At the vdW-DF-cx level, ordered CsW₁.₅Mo₁.₅Te₁.₅Se₁.₅ in P6̄, no. 174 shows a calculated minimum direct energy gap of 0.41 eV. According to r²SCAN+U, La₂Ni₂O₅ in C2/c, no. 15 has a largest sphere-integrated spin magnetisation of 1.62 μB, a mean spin-splitting energy over the uppermost 1 eV of the occupied bands of 0.023 eV, an average spin splitting in the lowest 1 eV of unoccupied states of 0.032 eV and a ΔE (lowest non-altermagnetic order minus lowest altermagnetic order) of 9.9 meV per magnetic atom. According to HSE06 hybrid DFT, Rb₂AsO₃F in Pnma, no. 62 has a calculated minimum direct energy gap of 5.55 eV and a calculated band gap in the presence of spin-orbit coupling of 5.55 eV. According to r2SCAN meta-GGA, Cu₂AuAl in I4/mmm, no. 139 has a zz component of the Cu electric-field-gradient tensor in its principal axis system of 0.10 ×10²¹ V/m², an EFG asymmetry (Cu) of 0.00, a zz component of the Al electric-field-gradient tensor in its principal axis system of 0.58 ×10²¹ V/m² and an EFG asymmetry (Al) of 0.00. At the r²SCAN+rVV10 level, ordered In₀.₅Ga₀.₂₅Al₀.₂₅P in I4̄, no. 82 shows a calculated bandgap energy of 1.89 eV. Experiment gives In0.5Ga0.25Al0.25P (alloy, F-43m) a band gap of 2.25 eV (disordered alloy, at direct-indirect crossover composition). According to r²SCAN+U, V₂Si₂O₇ in P1̄, no. 2 (600 K) has a frequency ω at which the normalized cumulative κ_L of 100 nm grains reaches 50% of 124 cm⁻¹ and a frequency ω at which the normalized cumulative κ_L of 100 nm grains reaches 90% of 519 cm⁻¹. At the r²SCAN+U level, CoAsO₄ in I4₁md, no. 109 shows a dω_max/dP of 5.2 cm-1/GPa, a mode Grüneisen parameter of the highest-frequency phonon of 1.46, a lowest mode Grüneisen constant from 50 cm-1 upwards of -4.9 and a B of 242 GPa. At the MACE-MPA-0 (machine-learned potential) level, ScCoCuIn in F4̄3m, no. 216 shows an enthalpy of formation of -0.23 eV per atom. At the r2SCAN meta-GGA level, CsCe₂(PO₄)₃ in R3̄c, no. 167 shows a zz component of the P electric-field-gradient tensor in its principal axis system of -0.27 ×10²¹ V/m² and an EFG asymmetry (P) of 0.10. According to DFT (PBEsol), MgAuCl₃ in R3̄, no. 148 has an enthalpy of formation of -1.12 eV per atom. At the DFT (PBEsol) level, TiSiC2 in P63mc shows a volume of 11.6 Å^3/atom. According to r²SCAN+U, MnVF₄ in P2₁/c, no. 14 has a m_e* of 0.58 mₑ.